r2SCAN+rVV10 with HSE06 band edges gives a Br_Te center in Te in R-3 (in the growth environment that most promotes this defect) (remark: further charges may be stable) a charge-state +1 formation energy (EF at the VB maximum) of 0.67 eV and a charge-state -1 formation energy (EF at the VB maximum) of 1.55 eV.

r2SCAN with HSE06 band edges gives an O_i center in FrSc(SeO4)2 in P-3 (equilibrated with the crystal's decomposition phases) a charge-state +2 formation energy (EF at the VB maximum) of -0.04 eV, a charge-state +1 formation energy (EF at the VB maximum) of 0.44 eV, a charge-state 0 formation energy (EF at the VB maximum) of 1.70 eV, a charge-state -1 formation energy (EF at the VB maximum) of 5.98 eV and a charge-state -2 formation energy (EF at the VB maximum) of 10.05 eV.

r2SCAN with HSE06 band edges gives a Cd_Ag center in Ag2Mo2O7 in P-1 (2i site, fractional coordinates 0.23, 0.73, 0.54, in equilibrium with the competing phases the host would decompose into) (remark: further charges may be stable) a charge-state +1 formation energy (EF at the VB maximum) of -0.90 eV and a charge-state 0 formation energy (EF at the VB maximum) of 1.53 eV.

r2SCAN with HSE06 band edges gives a Mg_Cu center in CuZn2AlS4 in I-42m (in the growth environment that most promotes this defect) (remark: further charges may be stable) a charge-state +1 formation energy (EF at the VB maximum) of -1.04 eV and a charge-state -1 formation energy (EF at the VB maximum) of 4.94 eV.

r2SCAN+rVV10 with HSE06 band edges gives a H_i center in MgCd2Se2S in Cmc21 (in the growth environment that most promotes this defect) a charge-state +1 formation energy (EF at the VB maximum) of 0.28 eV and a charge-state -1 formation energy (EF at the VB maximum) of 4.05 eV.

r2SCAN with HSE06 band edges predicts that a F_Se center in ordered Mg0.25Zn0.75Se in I-42m (in the growth environment that most promotes this defect) has a charge-state +1 formation energy (EF at the VB maximum) of 0.31 eV and a charge-state -1 formation energy (EF at the VB maximum) of 4.62 eV.

r2SCAN+rVV10 with HSE06 band edges gives a V_Mg center in ordered Mg0.5Cd0.5Te in P3m1 (in the growth environment that most promotes this defect) a charge-state +2 formation energy (EF at the VB maximum) of 1.59 eV, a charge-state -1 formation energy (EF at the VB maximum) of 2.50 eV and a charge-state -2 formation energy (EF at the VB maximum) of 3.55 eV.

r2SCAN with HSE06 band edges predicts that interstitial H in α-TeO2 in P41212 (in the growth that favours it most) has a charge-state +1 formation energy (EF at the VB maximum) of -1.48 eV and a charge-state -1 formation energy (EF at the VB maximum) of 4.44 eV.

r2SCAN with HSE06 band edges predicts that a Be_C center in 4H-SiC (Wyck. 2a, frac. coords. 0 0 0.19, most defect-favoring growth limit) (remark: further charges may be stable) has a charge-state +4 formation energy (EF at the VB maximum) of 1.39 eV, a charge-state +3 formation energy (EF at the VB maximum) of 2.15 eV, a charge-state +2 formation energy (EF at the VB maximum) of 3.14 eV, a charge-state +1 formation energy (EF at the VB maximum) of 4.29 eV, a charge-state 0 formation energy (EF at the VB maximum) of 5.36 eV and a charge-state -1 formation energy (EF at the VB maximum) of 7.18 eV.

r2SCAN+rVV10 with HSE06 band edges gives an Al_Cu center in AgCuAl2Te4 in I-4 (in the growth environment that most promotes this defect) a charge-state +2 formation energy (EF at the VB maximum) of -0.31 eV, a charge-state 0 formation energy (EF at the VB maximum) of 2.01 eV, a charge-state -1 formation energy (EF at the VB maximum) of 4.29 eV, a charge-state -2 formation energy (EF at the VB maximum) of 6.16 eV, a charge-state -3 formation energy (EF at the VB maximum) of 8.60 eV and a charge-state -4 formation energy (EF at the VB maximum) of 11.09 eV.

r2SCAN+rVV10 with HSE06 band edges gives a Sb_Sc center in CuScSb2S5 in Cmc21 (in the growth environment that most promotes this defect) (remark: further charges may be stable) a charge-state +2 formation energy (EF at the VB maximum) of -0.08 eV, a charge-state +1 formation energy (EF at the VB maximum) of 0.24 eV and a charge-state 0 formation energy (EF at the VB maximum) of 0.54 eV.

r2SCAN with HSE06 band edges predicts that Bi on Pb's site in Pb6B10O21 in P-1 (site 2i at 0.24 0.26 0.06, in the growth that favours it most) (remark: further charges may be stable) has a charge-state +1 formation energy (EF at the VB maximum) of -1.91 eV, a charge-state 0 formation energy (EF at the VB maximum) of 1.18 eV and a charge-state -1 formation energy (EF at the VB maximum) of 4.86 eV.

r2SCAN with HSE06 band edges gives a C_Al center in Al5C3N in P63/mmc (defect at 4f (1/3, 2/3, 0.05), optimal synthesis conditions for its formation) (remark: further charges may be stable) a charge-state +1 formation energy (EF at the VB maximum) of 1.65 eV and a charge-state -1 formation energy (EF at the VB maximum) of 5.37 eV.

r2SCAN+rVV10 with HSE06 band edges predicts that a Mg_Ga center in ordered Ga0.25Al0.75Sb in P-43m (in the growth environment that most promotes this defect) has a charge-state 0 formation energy (EF at the VB maximum) of 0.90 eV and a charge-state -1 formation energy (EF at the VB maximum) of 0.94 eV.

r2SCAN with HSE06 band edges predicts that vanadium at the tantalum position in monoclinic RbTaO3 (4i site at (0.26, 0, 0.7), under the growth conditions most favorable for the defect) (remark: further charges may be stable) has a charge-state -1 formation energy (EF at the VB maximum) of 4.16 eV and a charge-state -2 formation energy (EF at the VB maximum) of 8.80 eV.

r2SCAN with HSE06 band edges predicts that a Mg_Y center in Y4Ti3GeO14 in R-3m (Wyck. 3a, frac. coords. 0 0 0, most defect-favoring growth limit) has a charge-state +2 formation energy (EF at the VB maximum) of 1.26 eV and a charge-state -1 formation energy (EF at the VB maximum) of 2.45 eV.